Simulation summary

## intermetallic CoNiCuAl (space group F$\bar{4}$3m)
DFT (PBEsol) results
unit cell dimension a: 5.614 Å
ρ$_{calc}$: 7.815 g/cm3
avg. NN distance r$_{NN}$: 2.431 Å
minimum distance between any two atoms: 2.431 Å

## TiMo$_{2}$S$_{4}$ (titanium molybdenum sulfide) (space group C2/m)
r2SCAN meta-GGA results
maximum integrated spin magnetization within an atomic sphere: 0.94 Bohr magnetons

## Y3Ir2Ge3 (space group Cmcm)
r2SCAN meta-GGA results
mean net atomic charge of Y from Bader analysis: 1.71 e
mean net atomic charge of Ir from Bader analysis: -1.61 e
mean net atomic charge of Ge from Bader analysis: -0.64 e

## Sr2Pb4Te5S (space group C2/m)
r2SCAN meta-GGA results
hole effective mass m$_{h}$* harmonically averaged over directions: 0.224 m_e

## KMgMoF$_{6}$ (potassium magnesium molybdenum fluoride) (space group Imma)
r²SCAN+U results
hull distance: 31 meV/atom
ρ$_{calc}$: 3.11 g/cm3

## intermetallic TaV$_{2}$Ir (space group P4$_{2}$/mmc)
r2SCAN meta-GGA results
real part of the dielectric constant at a wavelength of 633 nm: -4.8
imaginary dielectric function ε$_{2}$(633 nm): 41

## CuRu$_{3}$O$_{8}$ (copper ruthenium oxide) (space group Cmmm)
r²SCAN+U, under hydrostatic pressure results
bulk modulus from hydrostatic compression: 220 GPa

## amorphous La60Zr40 oxynitride with 10% N
r²SCAN+rVV10 results
remark: a learned potential made the glass
density d: 5.99 g/cm3

## CaLaCrMoO6 (space group Pc)
r2SCAN meta-GGA results
average chromium spin moment with its induced spin polarisation included: 2.8 Bohr magnetons
average molybdenum spin moment with its induced spin polarisation included: 1.8 Bohr magnetons

## AgAlO$_{2}$ (silver aluminum oxide) (space group P6$_{3}$/mmc)
r2SCAN meta-GGA results
Fröhlich coupling constant α for electrons: 1.04
conduction-band polaron binding energy: 69 meV
effective mass of the electron polaron: 0.64 m_e
hole–LO-phonon Fröhlich coupling α$_{h}$: 2.57
hole-polaron binding energy E$_{b}$: 177 meV
polaron effective mass m$_{p}$* (holes): 4.4 m_e

## Sc4OsCu2Ga (space group R-3m)
r2SCAN meta-GGA results
average Bader volume of Sc: 11.1 Å3
average Bader volume of Os: 28.9 Å3
average Bader volume of Cu: 19.8 Å3
average Bader volume of Ga: 25.5 Å3

## RbKHg$_{2}$As$_{2}$ (rubidium potassium mercury arsenide) (space group P$\bar{3}$m1)
r²SCAN+rVV10 results
real part of the dielectric constant at a wavelength of 633 nm: 8.7
imaginary dielectric function ε$_{2}$(633 nm): 4.8